First-principles data

With r²SCAN+U, we obtain for MnNaSi$_{2}$O$_{6}$ [C2/c, no. 15] a Si rms displacement from equilibrium along a, ⟨u_a²⟩^(1/2), at 298 K of 0.059 Å, an rms displacement of Si along the b axis at 298 K of 0.064 Å, an rms vibrational amplitude of silicon in the c direction at 298 K of 0.060 Å, an O rms displacement from equilibrium along a, ⟨u_a²⟩^(1/2), at 298 K of 0.077 Å, an rms displacement of O along the b axis at 298 K of 0.082 Å and an rms vibrational amplitude of oxygen in the c direction at 298 K of 0.081 Å.

With r²SCAN+U, we obtain for CaLaFeTiO6 [Pc] an O rms displacement from equilibrium along a, ⟨u_a²⟩^(1/2), at 298 K of 0.079 Å, an rms displacement of O along the b axis at 298 K of 0.082 Å and an rms vibrational amplitude of oxygen in the c direction at 298 K of 0.081 Å.